Calculated properties

crystal; space group; case; method; magnetic moment per atom [Bohr magnetons per atom]
CoSi; Pnma; (100) surface, 5.3 Å film; PBEsol; 0.41